First-principles data

Compound & Space group & System & Theory & Result \\
\hline
Ag$_{8}$Ga$_{7}$TiO$_{16}$ & R$\bar{3}$m, No. 166 & (01$\bar{1}$2) surface plane & r²SCAN & surface energy 0.79 J/m2 \\
LiCuIn$_{2}$TeSe$_{3}$ & Cm, No. 8 & - & PET-OMat-S (machine-learned potential) & highest zone-centre vibration of the computed cell 336.9 cm⁻¹; energy of mixing from LiCuIn2Te4 and LiCuIn2Se4 in the I-42m structure 6.693 meV/atom \\
Hf$_{2}$NiGe$_{2}$ & C2/m, No. 12 & - & r²SCAN & elastic constant (C11) 278 GPa; elastic constant (C12) 128 GPa; elastic constant (C13) 79.9 GPa; elastic constant (C22) 238 GPa; elastic constant (C23) 125 GPa; elastic constant (C33) 267 GPa \\
LaAlGe$_{2}$ & P$\bar{3}$m1, No. 164 & - & r²SCAN & bulk modulus 71 GPa \\